Calculated properties

orthorhombic Fe13Ga3 (No. 38) by r2SCAN => cell volume V 387.5 Å³, number of formula units Z 2, volume per atom 12.11 Å³
monoclinic CdGeP2 (No. 8) by PBEsol => cell volume V (8 atoms) 182.1 Å³, volume per atom 22.76 Å³
triclinic Sr8Ca7PdO16 (No. 2) by r2SCAN0 => cell volume V (Z = 1) 489.6 Å³
orthorhombic GaAlNAs (No. 25) by LDA => cell volume V 63.20 Å³, number of formula units Z 1